r²SCAN gives the (10-1) Ca2LaRuO6 surface in Pc (O-terminated, with O, O and Ca beneath, from the bulk band edges) a surface ionization energy of 5.24 eV. r²SCAN gives amorphous Mo0.6B0.4 (remark: a learned potential made the glass) a Kubo-Greenwood resistivity at 300 K of 146 μΩ cm. r²SCAN+rVV10 and r²SCAN predicts that CaAg2SnS4 in I-42m has a strongest Raman line of 340 cm-1, a strongest Raman line percent of area of 49, a strongest Raman line efficiency of 3800 ×10⁻⁹ per cm per sr, a total Raman efficiency of 7700 ×10⁻⁹ per cm per sr and a mean electronic permittivity of 5.69. r²SCAN gives Li2Sn in Cmcm a permittivity at 633 nm (ε1) of 5.3 and a permittivity at 633 nm (ε2) of 21. r²SCAN gives Pd5As in C2/m a bulk modulus of 166 GPa. r²SCAN+U+rVV10 gives K2LiCrCl6 in P-3m1 a mean spins with what they induce (Cr) of 3 μB. HSE06 gives CaSbO3 in C2/m a volume of 13.5 Å³/atom. r²SCAN+rVV10 predicts that amorphous Ti50Ta30Zr20 oxide (remark: a learned potential made the glass) has an electronic dielectric constant of 4.93 and a static dielectric constant of 24.0. r²SCAN gives IrPt3Ge4 in Pm a mean interband ε2 from 800 to 2500 nm of 20. r²SCAN + spin-orbit coupling predicts that LaAuSb2 in P4/nmm (remark: The undoped crystal's own electrons and holes change the coefficient by 10 μV/K or more up to 10²¹ per cm³ at 300 K, up to 10²¹ at 600 K and up to 10²¹ at 900 K, and the second set's often at heavier doping and lower temperature too. Those values, of which some even have their sign reversed, hang on the overlap, and on giving electrons and holes the same relaxation time. r2SCAN can close a real gap. HSE06 gives these bands no gap) has a undoped Seebeck coefficient (900 K) of -26 μV/K. r²SCAN+rVV10 predicts that P63/mmc Tm(10-10) on Cmcm Gd3NbO7(010) has a shortest distance across of 2.07 Å and an interface dipole of 0.37 eV. HISS gives In5AlAs2Sb4 in Pm a calculated widest gap near the Fermi level of 0.636 eV and a calculated gap between filled and empty levels of 0.636 eV. r²SCAN+rVV10 predicts that CsNaRuCl6 in C2 has a quadrupole coupling size (Na) of 1.27 MHz, a highest NQR line (Na) of 0.691 MHz, a field gradient Vzz (Ru) of 20.3 ×10²¹ V/m², a field gradient's asymmetry (Ru) of 0.55, a quadrupole coupling size (Ru) of 226 MHz and a highest NQR line (Ru) of 64.4 MHz. r²SCAN+rVV10 gives CsRbGeSe3 in C2/m an electrons per atom (filled shells, Ge 4p) of 2.3, an electrons per atom (filled shells, Se 4p) of 4.8 and a band centre from the valence band top (filled shells, Se 4p) of -1.35 eV. HSE06 gives the (01-18) TeSe2 surface in R-3m (Se-terminated, with Te beneath, from the bulk band edges) a surface ionization energy of 5.26 eV. HSE06 gives HfNbCoSi2 in C2/m (biaxially strained by +3% in the (010) plane) a volume of 15.0 Å³/atom.